With r2SCAN+rVV10, we obtain for Ba₆Sb₂AsN (space group P2₁/c, monoclinic) a calculated min. direct gap (incl. SOC) of 0.95 eV.
With r2SCAN+rVV10, we obtain for Tl₃ZrBr₇ (space group Cm, monoclinic) a calculated min. direct gap (incl. SOC) of 2.41 eV.
Calculations on NaBa2AmO6 (space group Fm-3m) with r2SCAN yield a calculated min. direct gap (incl. SOC) of 1.68 eV.